Computed values

WC run on Ga3Al5Rh8 (P1, no. 1), P1 chemical order, 50% hetero-pairs (remark: doubtful: it includes the strain energy of another functional's geometry) finished: relative energy vs. the P1 ordering with 58% heteroatomic pairs = -0.486 meV/atom